Simulation summary

Formula	Space group	System	Theory	Remark	Result	lab value
BaCaSn	Pnma, no. 62	at 600 K	DFT-r2SCAN	-	wavenumber below which vibrational modes carry 50% of the heat current 34 cm^-1; wavenumber below which vibrational modes carry 90% of the heat current 70 cm^-1	-
phosphoryl nitride	Cc, no. 9	holes in the valence band	r2SCAN+SOC	-	highest power factor normalised by the relaxation time at 300 K 11 ×10¹⁰ W/(m K² s); highest power factor normalised by the relaxation time at 600 K 31 ×10¹⁰ W/(m K² s); highest power factor normalised by the relaxation time at 900 K 47 ×10¹⁰ W/(m K² s)	-
film of 1T'-MoTe2 (001) on PrN (100)	-	-	r2SCAN+rVV10	-	shortest nearest-neighbour distance across the interface 3.31 Å; interface dipole Δ 1.48 eV	-
TiCr5	Cmmm	-	DFT-r2SCAN	-	number of 3d electrons per titanium atom in filled states 2.9; occupied Ti 3d band center relative to the Fermi level -1.75 eV; number of 3d electrons per chromium atom in filled states 5.1; occupied Cr 3d band center relative to the Fermi level -2.14 eV	-
RhPdO2	R-3m	-3% uniaxial strain along [11-20], other dimensions held	PET-OMat-S (machine-learned potential)	without LO-TO splitting	ω_max(Γ) 662 cm^-1	unstrained RhPdO2 (delafossite, R-3m): highest zone-centre phonon 664 cm⁻¹ (A1g, highest of Raman-active modes only, Raman scattering)
NaCeP4O12	P21/c	-	DFT-HSE06	-	calculated smallest direct band-gap energy E_g,dir 4.80 eV	-
AgBC4N4	P-43m	-	DFT-HSE06	-	calculated E_gap 5.99 eV	-
HfF4·3H2O	P21/c, no. 14	-	r2SCAN+rVV10	-	B_0 34 GPa	-